{"formula": "cubic ordered Ga₀.₈₇₅Al₀.₁₂₅Sb", "sg": "F4̄3m", "case": "Ga-site vacancy, site 4a at 0 0 0, in the growth that favours it most", "xc": "r2SCAN+rVV10 with HSE06 band edges", "midgap formation energy [eV]": 1.53}